With Boltzmann equation in r²SCAN+U, we obtain for Ni2Cr2Ge2O9 (P-3c1) (temperature: 300) (remark: without scattering by spins) a mean lattice thermal conductivity at 300 K by the Boltzmann equation in r2SCAN+U of 22.28 W/(m K), a lattice thermal conductivity in r2SCAN+U at 300 K in the worst direction of 21.5 W/(m K) and a ratio of the best direction's lattice thermal conductivity to the worst's at 300 K by the Boltzmann equation in r2SCAN+U of 1.11.